Ga2SeS (P-3m1, No. 164) by PBEsol+D3(BJ) => unit cell volume 175.4 Å³, number of atoms in the cell 8, volume per atom 21.92 Å³
FeMg3O4 (Pm-3m, No. 221) by r2SCAN+rVV10 (remark: not the ground state) => unit cell volume (8 atoms) 75.25 Å³